Computed values

| Compound | Symmetry | Functional | Result |
|---|---|---|---|
| tetragonal CuGe3Ir4La2 | P-4m2 | r2SCAN meta-GGA | mean net atomic charge of La from Bader analysis 1.65 e; mean net atomic charge of Ir from Bader analysis -1.05 e; mean net atomic charge of Cu from Bader analysis 0.10 e; mean net atomic charge of Ge from Bader analysis 0.26 e |
| orthorhombic AuCu3Ge | Cmcm | r2SCAN meta-GGA | mean net atomic charge of Cu from Bader analysis 0.15 e; mean net atomic charge of Au from Bader analysis -0.44 e; mean net atomic charge of Ge from Bader analysis -0.01 e |
| monoclinic Cl6Na3Y | - | r2SCAN+rVV10 | mean net atomic charge of Na from Bader analysis 0.89 e; mean net atomic charge of Y from Bader analysis 2.18 e; mean net atomic charge of Cl from Bader analysis -0.81 e |
| orthorhombic Co2GaY6 | Immm | r2SCAN meta-GGA | mean net atomic charge of Y from Bader analysis 1.06 e; mean net atomic charge of Co from Bader analysis -1.99 e; mean net atomic charge of Ga from Bader analysis -2.39 e |